PdPtNi2GeSi (space group P4mm) was studied in rVV10, where its unit cell volume (Z = 1) equals 82.81 Å³. EuSi2S2 (space group P-3m1) was studied in DFT-r2SCAN, where its cell volume (Z = 1) equals 118.8 Å³ and its volume per atom equals 23.76 Å³.